DFT results

compound & symmetry & system & method & remark & result \\
\hline
Ba$_3$Sc(CO$_3$)F$_7$ & Cmcm & F-site S, 16h site at (0.12, 0.24, 0.5) & r2SCAN with HSE06 band edges & further charges may be stable & spectral width of the emission at T = 300 K (e⁻ capture, initial q = 0) 0.72 eV \\
Mg3N2 & Ia-3 & N vacancy, site 8a at 0 0 0 & r2SCAN with HSE06 band edges & - & spectral width of the emission at T = 300 K (e⁻ capture, initial q = +2) 0.46 eV \\
strontium dialuminate (SrAl$_4$O$_7$) & C2/c & Al-site Mg, site (0.12, 0.44, 0.77), multiplicity 8, Wyckoff letter f & r2SCAN with HSE06 band edges & - & spectral width of the emission at T = 300 K (e⁻ capture, initial q = 0) 0.79 eV \\
MgZn$_7$Se$_8$ & F-43m & Mg-site Zr & r2SCAN with HSE06 band edges & further charges may be stable & emission bandwidth at 300 K for hole capture by a center of charge +1 0.29 eV \\
barium tetragermanate (BaGe$_4$O$_9$) & P321 & Ge-site Fe, 1a (0, 0, 0) & r2SCAN with HSE06 band edges & further charges may be stable & spectral width of the emission at T = 300 K (e⁻ capture, initial q = +1) 0.59 eV \\
AlSnSbO$_6$ & P-31c & O-site N & r2SCAN with HSE06 band edges & further charges may be stable & emission bandwidth at 300 K for hole capture by a center of charge -1 0.65 eV \\
ilmenite-type LiNbO3 & R-3 & Ti on Nb's site & r2SCAN with HSE06 band edges & - & spectral width of the emission at T = 300 K (e⁻ capture, initial q = 0) 0.75 eV \\
CdZn7Se8 & F-43m & Cd vacancy & r2SCAN with HSE06 band edges & further charges may be stable & spectral width of the emission at T = 300 K (e⁻ capture, initial q = -1) 0.33 eV \\
BaSrMgSi$_2$O$_7$ & P2$_1$ & Sr-site Li & r2SCAN with HSE06 band edges & further charges may be stable & spectral width of the emission at T = 300 K (e⁻ capture, initial q = 0) 0.76 eV \\
Rb$_3$PdH$_5$ & P4/mbm & missing H atom, Wyckoff site 2b, x = 0, y = 0, z = 0.5 & r2SCAN with HSE06 band edges & further charges may be stable & emission bandwidth at 300 K for hole capture by a center of charge 0 0.48 eV \\
Y3ScO6 & Cmc21 & interstitial O & r2SCAN with HSE06 band edges & - & spectral width of the emission at T = 300 K (e⁻ capture, initial q = -1) 0.80 eV \\
Mg2GeS4 & Pnma & Mg vacancy, site 4c at 0.23 0.25 0.5 & r2SCAN with HSE06 band edges & further charges may be stable & spectral width of the emission at T = 300 K (e⁻ capture, initial q = -1) 0.40 eV \\